CrPd8 (space group I4/mmm); r2SCAN; Pd–Pd nearest-neighbor distance 2.72 Å; minimum chromium–palladium bond distance d$_{min}$ 2.73 Å
Au$_2$Br$_3$ILi$_6$ (space group C2); r²SCAN+D4; average ε$_∞$ 4.805; direction-averaged n(0) 2.192
Ag$_3$AuCsP$_2$Rb (space group Cm); HISS+SOC (remark: doubtful: it includes the strain energy of another functional's geometry); enthalpy of mixing ΔH$_{mix}$ from the I$\bar{4}$m2 end members RbCsAu$_4$P$_2$ and RbCsAg$_4$P$_2$ -2.296 meV atom⁻¹
AuCoIn (space group Imma); r2SCAN; formation enthalpy 0.03 eV atom⁻¹
Ag$_8$Mg$_2$Sn (space group C2/m); r2SCAN; calculated E$_{gap}$ with SO coupling 0.00 eV
crystalline Ta electrode on a-HfO$_2$, interfacial oxygen 7 nm⁻²; r2SCAN (remark: a learned potential made the glass; this method failed its lab check); EWF 3.857 eV
HgBe2Br6 (space group C2/c); r²SCAN+rVV10; avg. Bader charge (Hg) 0.74 e; avg. Bader charge (Be) 1.68 e; avg. Bader charge (Br) -0.68 e
Ca2NiZn2 (space group Ibam); r2SCAN; Drude plasma energy ħΩ_p 2.28 eV; root-mean-square Fermi velocity 3.45 ×10⁵ m/s; resistivity–mean free path product (ρλ) 35.0 ×10⁻¹⁶ Ω m²; lowest Drude plasma frequency 1.89 eV; max. plasma freq. 2.89 eV; ρλ product along the best axis 22.7 ×10⁻¹⁶ Ω m²
Ga$_2$Rh$_4$Sc$_3$ (space group P$\bar{3}$m1); r2SCAN; reflectance dip wavelength 450 nm; reflectivity at the dip 43 %
C$_{15}$H$_{14}$O$_3$ (space group Pc); r²SCAN+rVV10; electron mass parallel to the b-axis 11 m0; effective electron mass in the c direction 24 m0
barium monosilicide (BaSi) (space group Cmcm); r²SCAN+SOC (remark: The undoped crystal's own electrons and holes change the coefficient by 10 μV/K or more up to 10²⁰ per cm³ at 300 K, up to 10²⁰ at 600 K and up to 10²¹ at 900 K, and the second set's often at heavier doping and lower temperature too. Those values, of which some even have their sign reversed, hang on the overlap, and on giving electrons and holes the same relaxation time. r2SCAN can close a real gap. HSE06 gives these bands no gap); a-axis electrical conductivity per relaxation time σ/τ of the undoped material at 300 K 34 ×10¹⁸ per Ω m s; a-axis electrical conductivity per relaxation time σ/τ of the undoped material at 600 K 37 ×10¹⁸ per Ω m s; a-axis electrical conductivity per relaxation time σ/τ of the undoped material at 900 K 41 ×10¹⁸ per Ω m s; undoped electrical conductivity over relaxation time along the b axis at 300 K 24 ×10¹⁸ per Ω m s; undoped electrical conductivity over relaxation time along the b axis at 600 K 25 ×10¹⁸ per Ω m s; undoped electrical conductivity over relaxation time along the b axis at 900 K 27 ×10¹⁸ per Ω m s
CeCrOSe$_2$ (space group C2/m); r2SCAN; volume magnetization μ$_{0M}$ 0.50 T; spin polarisation at the Fermi level 100 %
Ag5Pd5Sn2 (space group Pmm2), Pmm2 order with 58% unlike pairs; PBEsol; formation enthalpy -0.23 eV atom⁻¹
C$_2$TaZr (space group R$\bar{3}$m); r2SCAN; n(Zr 4d) per atom summed over filled states 2.8; n(Ta 5d) per atom summed over filled states 3.6; n(C 2p) per atom summed over filled states 3.4; occupied C 2p band center relative to the Fermi level -3.98 eV
hexagonal diamond Si (space group P63/mmc), interstitial Si, in the growth that favours it most; r²SCAN with HSE06 band edges (remark: further charges may be stable); defect formation energy of the +2 charge state for E$_F$ at the valence band edge 3.10 eV; defect formation energy of the +1 charge state for E$_F$ at the valence band edge 3.44 eV; defect formation energy of the 0 charge state for E$_F$ at the valence band edge 3.76 eV; defect formation energy of the -1 charge state for E$_F$ at the valence band edge 4.87 eV; defect formation energy of the -2 charge state for E$_F$ at the valence band edge 6.37 eV
film of Co$_2$FeSi (110) (Fm$\bar{3}$m) on Ba$_3$V$_2$O$_8$ (01$\bar{1}$2) (R$\bar{3}$m); r²SCAN+rVV10 (remark: this method failed a lab check: work of separation); work of separation 0.85 J/m²